Simulation summary

crystal	space group	system	theory	remark	result
ordered YPt2Ga0.5Al0.5	P-3m1	-	DFT-r2SCAN	-	electrons per atom (filled shells, Ga 4p) 2.2; band centre from the Fermi level (filled shells, Ga 4p) -3.70 eV; electrons per atom (filled shells, Al 3p) 2.1; band centre from the Fermi level (filled shells, Al 3p) -3.67 eV
francium lithium sulfide (FrLiS)	P4/nmm	-	r2SCAN + SOC	-	valence spin splitting 0.00 meV; valence spin splitting coefficient α 0.00 eV Å; conduction spin splitting 0.00 meV; conduction spin splitting coefficient α 0.00 eV Å
Cu6InO8Cl	Fm-3m	-	DFT-HSE06	-	calculated band gap 0.00 eV
HfZrO4	-	Ag migration by the interstitial mechanism, ordered ferroelectric, charge +1	DFT-r2SCAN	this method missed its lab check	migration barrier (along [1 0 0]) 1.24 eV
In3GaBi4	P-43m	-	r2SCAN+rVV10	-	interband ε2 (3 eV) 27; interband ε2 (5 eV) 5.6
EuRhTeO6	P-31c	-	DFT-r2SCAN	-	magnetisation 0.59 T; spin polarisation at Fermi level 100 %
PbInS2Br	P21/m	-	r2SCAN+rVV10	-	energy above hull 87 meV/atom; cohesive energy 3.44 eV/atom; density 5.49 g/cm³; formation energy with spin-orbit coupling -0.722 eV/atom
Ca2Au2Bi intermetallic	P4/mbm	-	r2SCAN+rVV10	-	plasma frequency 5.05 eV; rms Fermi velocity 8.90 ×10⁵ m/s; resistivity times mean free path 18.1 ×10⁻¹⁶ Ω m²; lowest plasma frequency 4.22 eV; highest plasma frequency 6.38 eV; resistivity times mean free path along best axis 12.5 ×10⁻¹⁶ Ω m²
rhombohedral Bi2Te3(0001) with a cubic AlP(110) overlayer	-	-	r2SCAN+rVV10 with HSE06 band edges	-	conduction offset (film less substrate) 1.71 eV
PrAsS	Pnma	-	DFT-HSE06	-	undoped carriers of each sign (300 K) 1.3e+18 per cm³; undoped carriers of each sign (600 K) 6.7e+18 per cm³; undoped carriers of each sign (900 K) 1.6e+19 per cm³
BaCu2Ge2O7	Pnma	-	DFT-HSE06	-	calculated band gap 4.11 eV
Bi(HSeO3)(SeO3)	Cc	-	r2SCAN+rVV10 with HSE06 band edges	only lower bounds	n type limit below conduction band 2.23 eV
ordered Rb0.5Li0.5FeCl3	P1	-	r2SCAN+U+rVV10	-	mean electron effective mass 40.00 m_e
MgPd3Al2 intermetallic	P4/mmm	(100)-oriented surface, top layer half a layer of MgAl2, then 3 Pd	DFT-r2SCAN	-	tensile surface stress averaged over directions 1.5 N/m
V4CN3	Cmm2	in the Ta4CN3 lattice	DFT-HSE06	-	density of states within about 0.2 eV of the Fermi level 0.554 states/eV per atom
C10H8N2	P21/c	[001] axis strained by +3%, remaining dimensions unchanged	rSCAN	doubtful	hole mass (harmonic mean over directions) 4.360 m_e
Ta2Pd3RhAl2 intermetallic	I4mm	-	DFT-PBEsol	-	volume 14.7 Å³/atom
Sc2SiSe	Cmcm	-	Boltzmann equation in r2SCAN+rVV10	-	share of the lattice thermal conductivity that is tunnelling between modes at 300 K by the Boltzmann equation in r2SCAN 1.23 %; mean width of the phonons, as a share of their frequency, at 300 K by the Boltzmann equation in r2SCAN 0.58 %
Ag1.75Cu0.25ZnSiS4	Pc	random alloy	DFT-HSE06	-	calculated band gap with spin-orbit coupling 2.91 eV; calculated least direct gap 3.05 eV; calculated gap bowing 0.50 eV
melt-quenched amorphous 75SiO2-16.2La2O3-8.8Al2O3 (mol%)	-	-	r2SCAN+rVV10	a learned potential made the glass	electronic dielectric constant 2.81; static dielectric constant 9.13
cubic ZrRh3(100)/tetragonal AgInTe2(001)	-	-	r2SCAN+rVV10	-	shortest distance across 2.55 Å; interface dipole -0.65 eV
copper gold sulfide (CuAuS4)	P21/m	-	r2SCAN shifted to the HSE06 gap	-	refractive index at 589 nm (at 3° from a) 3.72; refractive index at 589 nm (along b) 4.32; refractive index at 589 nm (nearly perpendicular to the ab plane) 5.18
cubic ZnGa2O4(110)/cubic BAs(110)	-	-	r2SCAN+rVV10	-	work of separation 1.89 J/m²; shortest distance across 1.41 Å; interface dipole -0.23 eV
In2Te2Se	Cc	-	HSE06 + SOC	-	undoped carriers of each sign (900 K) 2.3e+15 per cm³
zinc indium gallium selenide (ZnInGaSe4)	I-4	valence-band holes	HSE06 + SOC	-	Seebeck coefficient at 600 K (doping 1e+18 per cm³) 615 μV/K; Seebeck coefficient at 600 K (doping 1e+19 per cm³) 418 μV/K; Seebeck coefficient at 600 K (doping 1e+20 per cm³) 233 μV/K; Seebeck coefficient at 600 K (doping 1e+21 per cm³) 96 μV/K
calcium platinum tin oxide (Ca2PtSnO6)	P21/c	Pt_Sn defect	r2SCAN with HSE06 band edges	-	emission width at 300 K (hole capture at charge -1) 0.37 eV
Ti2FeIr2PdZnGa	I212121	under uniaxial strain of +1.2% in the [100] direction	DFT-r2SCAN	-	density of states within about 0.4 eV of the Fermi level 0.390 states/eV per atom; spin polarisation near the Fermi level 2.43 %; largest spin moment on one atom 1.350 μB; energy relative to the unstrained cell 1.254 meV/atom; uniaxial stress, positive in tension 1.978 GPa
Ti4TaB6	Cmmm	-	DFT-r2SCAN	-	unscreened plasma energy of free electrons 3.84 eV; least unscreened plasma energy over polarisations 2.73 eV; lowest plasmon 21.83 eV; sunlight absorbed by an opaque piece 47 %; daylight through a 10 nm film 24 %; width of hyperbolic range 0.00 eV
Ca4Ni3O10	P21/c	(010) surface	DFT-r2SCAN	-	adsorption energy of whole CH4 in the try's functional -0.18 eV
Ti6Sn2ON	C2/m	tin-119 Mössbauer spectra	DFT-r2SCAN	-	isomer shift against CaSnO3 or SnO2 (Sn) 1.58 mm/s; quadrupole splitting (Sn) -0.58 mm/s; field gradient Vzz (Sn) 7.04 ×10²¹ V/m²; field gradient's asymmetry (Sn) 0.03
sodium beryllium antimonide (NaBeSb)	P63/mmc	-	HSE06 + SOC	-	undoped conductivity over relaxation time (a, 900 K) 0.0067 ×10¹⁸ per Ω m s; undoped conductivity over relaxation time (c, 900 K) 0.0029 ×10¹⁸ per Ω m s
platinum copper germanide (Pt2Cu5Ge)	Pbam	-	DFT-r2SCAN	-	volume 12.9 Å³/atom